- Cd2HgSnS4 in Pmm2, on the lattice of Cd2HgZnS4: PBEsol lowest zone-center optical phonon frequency (negative if imaginary) -72.32 cm-1
- cadmium selenide (CdSe) in P3₂21: r²SCAN+rVV10 calculated smallest valence-to-conduction band separation at the same k-point 1.07 eV; vs experimental value: CdSe (α, P63mc): band gap = 1.74 eV (298 K)